Simulation summary

r2SCAN meta-GGA gives tetragonal scheelite bismuth orthovanadate a specific heat capacity at constant volume c_V (T = 298 K) of 0.356 J g⁻¹ K⁻¹.

r2SCAN meta-GGA gives Cu2GeO3 [Cc] a specific heat capacity at constant volume c_V (T = 298 K) of 0.480 J g⁻¹ K⁻¹.

r2SCAN meta-GGA predicts that d-type potassium copper trifluoride has a specific heat capacity at constant volume c_V (T = 298 K) of 0.697 J g⁻¹ K⁻¹.

r2SCAN+rVV10 gives K2CaZrSe4 [P2/m] a specific heat capacity at constant volume c_V (T = 298 K) of 0.364 J g⁻¹ K⁻¹.

r2SCAN+rVV10 gives BaSrS2 [R-3m] a specific heat capacity at constant volume c_V (T = 298 K) of 0.329 J g⁻¹ K⁻¹.

r2SCAN+U predicts that Na2VOF4 [C2/c] has a specific heat capacity at constant volume c_V (T = 298 K) of 0.879 J g⁻¹ K⁻¹.

r2SCAN meta-GGA gives inverse spinel magnesium gallate [Imma] a specific heat capacity at constant volume c_V (T = 298 K) of 0.557 J g⁻¹ K⁻¹.

r2SCAN+rVV10 gives Sr5TeSe4 [I4/m] a specific heat capacity at constant volume c_V (T = 298 K) of 0.275 J g⁻¹ K⁻¹.

r2SCAN meta-GGA gives CaMgSe2 [R-3m] a specific heat capacity at constant volume c_V (T = 298 K) of 0.426 J g⁻¹ K⁻¹.

r2SCAN+U gives NaLaCoWO6 [P21] a specific heat capacity at constant volume c_V (T = 298 K) of 0.397 J g⁻¹ K⁻¹.

r2SCAN meta-GGA gives ZnSeO3 [Pbca] a specific heat capacity at constant volume c_V (T = 298 K) of 0.497 J g⁻¹ K⁻¹.

r2SCAN meta-GGA gives CaZn2TeO6 [R3] a specific heat capacity at constant volume c_V (T = 298 K) of 0.487 J g⁻¹ K⁻¹.

r2SCAN+U+rVV10 predicts that vanadium(IV) sulfate [C2/m] has a specific heat capacity at constant volume c_V (T = 298 K) of 0.708 J g⁻¹ K⁻¹.

r2SCAN meta-GGA gives KZnP [P63/mmc] a specific heat capacity at constant volume c_V (T = 298 K) of 0.515 J g⁻¹ K⁻¹.

r2SCAN meta-GGA predicts that lanthanum calcium borate [C2] has a specific heat capacity at constant volume c_V (T = 298 K) of 0.585 J g⁻¹ K⁻¹.

r2SCAN meta-GGA predicts that YSc(BO3)2 [R-3] has a specific heat capacity at constant volume c_V (T = 298 K) of 0.633 J g⁻¹ K⁻¹.